Simulation summary

When AlBN2 (P-4m2) is calculated with PBE, the unit cell volume (4 atoms) is 32.77 Å³. When Y3Au3Ag3Al2Ga (Imm2, orthorhombic) is calculated with PET-MAD-S 1.6 (machine-learned potential), the cell volume is 472.7 Å³ and the number of atoms in the cell is 24. We ran PET-MAD-S 1.6 (machine-learned potential) on Na2BaP2 (I4/mmm, tetragonal) and found that its unit cell volume is 246.5 Å³ and its number of formula units Z is 2. When YC (P-6m2, hexagonal) is calculated with HSE06, the cell volume is 33.17 Å³ and the number of formula units Z is 1. We ran r²SCAN+rVV10 on BiSeI (P21/m, monoclinic) and found that its conventional cell volume (6 atoms) is 215.1 Å³. We ran r²SCAN+rVV10 on Hg2CdSe2S (Imm2, orthorhombic) and found that its unit-cell volume is 331.3 Å³, its number of formula units Z is 2 and its volume per atom is 27.61 Å³. We ran r2SCAN on Ba3Ge2O7 (C2, monoclinic) and found that its conventional cell volume is 406.8 Å³ and its number of atoms in the cell is 24. We ran r2SCAN on FeAgCu2 (I-4m2, tetragonal) and found that its cell volume (Z = 2) is 106.4 Å³ and its volume per atom is 13.30 Å³.